Simulation summary

C18H12Dy2O14 (P-1) / r²SCAN+rVV10 / C44 9.8 GPa / C55 14.7 GPa / C66 22.8 GPa / C14 5.9 GPa / C15 -6.9 GPa / C16 -14.6 GPa
AsAu2Cs4Sb (Amm2) / PET-OMat-S (machine-learned potential) / ΔEf -0.52 eV/atom
CrF4Ga (C2/c) / r²SCAN+U / average volume per atom 13.4 Å^3/atom
stannite Cu2GeHgTe4 (I-42m) / DFT-HSE06 / theoretical Eg^dir 0.42 eV / density 6.56 g cm⁻³ / formation energy ΔEcp relative to the most competing phases -13 meV per atom; vs experiment: density 6.743 g/cm³ (tetragonal, calculated from X-ray cell)
Ir5MoTi6 (Cmmm) / DFT-r2SCAN / perceptual lightness L* 81 / CIELAB a* (+ red, − green) -3 / b* (CIELAB color) 2 / CIE 1976 a,b chroma 3
InP(100) grown on YCuO2(11-20) / r²SCAN+rVV10 / work of separation W_sep 1.13 J/m^2 / minimum atom–atom distance between film and substrate 2.17 angstrom / interface dipole 1.44 eV
Cl6CuInK (C2) / DFT-HSE06 / theoretical Eg^dir 3.08 eV
RuCu (I41/amd) / PET-OMat-S (machine-learned potential) / shear modulus (VRH average) 59.58 GPa / Young's modulus E in the Hill approximation 162.8 GPa / C11 253.6 GPa / C12 175.0 GPa / C13 172.9 GPa / C33 286.1 GPa
Be5Te4Se (R3m), temperature: 300 / r²SCAN+rVV10 / phonon thermal conductivity κph in the direction where it is highest, from the Boltzmann equation with r2SCAN at room temperature 52.73 W/mK / isotope-pure κph at room temperature, averaged over directions (BTE, r2SCAN) 69.17 W/mK / relative weight of four-phonon processes in the scattering of heat-conducting phonons at room temperature (r2SCAN Boltzmann transport) 8.2 % / thermal-conductivity-weighted median phonon mean free path at room temperature from r2SCAN BTE calculations 135.7 nm / lattice thermal conductivity along the a axis at room temperature from the Boltzmann transport equation with r2SCAN 52.73 W/mK / b-axis lattice thermal conductivity at room temperature from the Boltzmann transport equation with r2SCAN 52.73 W/mK
FeMnO6Sr2 (Fm-3m) / DFT-HSE06 / theoretical band gap in one spin channel 2.35 eV
AgMgPt2 (I4/mmm) / DFT-r2SCAN / ε1 at 633 nm -8.4 / imaginary part of the relative permittivity at 633 nm 15
Si/Ge0.375Si0.625 heterostructure (substrate: Ge0.375Si0.625(001)) / HSE06 + SOC / conduction band offset of the second layer with respect to the first layer 0.317 eV / valence band offset of the first layer with respect to the second layer -0.202 eV / theoretical bandgap of the first layer 0.875 eV / theoretical bandgap of the second layer 0.990 eV
H4RaS3 (Pmc21) / r²SCAN+rVV10 / average electron effective mass 0.55 m_e
FeCo15Ni4 (P4/mmm) / vdW-DF2 / DOS within ~0.4 eV of EF 1.056 states/eV per atom / spin polarization ratio near the Fermi energy -69.49 % / largest local magnetic moment (spin contribution) 2.629 μB
Ba3MnN3 (P63/m) / DFT-r2SCAN / N(EF) 0.33 per eV per atom
Cu2NpRb2Te4 (C2/m) / DFT-HSE06 / theoretical bandgap 0.61 eV
GeNO2 (Pm) / DFT-HSE06 / ε_inf 2.50 / optical index n 1.58 / birefringence Δn 0.138 / reflectivity below the band gap 0.051 / optical polarizability 4.52 Å³ per formula unit
cesium iodate (CsIO3) (Pmn21) / DFT-r2SCAN / average on-site IFC (Cs) 34 N/m / average on-site IFC (I) 643 N/m / average on-site IFC (O) 201 N/m
Ni(VO)2(PO4)2·4H2O (I4/m) / r²SCAN+U / compression modulus 80 GPa
BeGeP2 (I-42d), temperature: 300 / DFT-r2SCAN / lattice thermal conductivity along the c axis at room temperature (BTE, r2SCAN) 69.93 W/mK / r2SCAN isotope effect P = (κ_pure − κ_nat)/κ_nat on the lattice thermal conductivity at room temperature 19.4 %
CuF5Tl (C2/c) / DFT-r2SCAN / average volume per atom 14.4 Å^3/atom
molybdenum trioxide (MoO3) (P63), at a temperature of 300 K / DFT-r2SCAN / median mean free path of heat-carrying phonons 43 nm / median group velocity of heat-carrying phonons 3.2 km s⁻¹ / κ-weighted median phonon relaxation time 10 ps
C3H9AlCl3P (P21/m) / r²SCAN+rVV10 shifted to the HSE06 gap / direct absorption edge (α = 1 μm⁻¹) 7.16 eV / theoretical optical absorption onset relative to Eg 0.37 eV / direct absorption edge (α = 10 μm⁻¹) 7.18 eV / absorption coefficient at 589 nm from direct transitions 0.00 per μm / ideal solar cell efficiency for a 0.5 μm thick absorber with direct absorption only 0.0 %
PtRh2Ti3 (Cmmm), (110)-oriented surface, outermost layer half a layer of Pt, subsurface Ti / DFT-r2SCAN / surface energy per unit area 2.38 J/m^2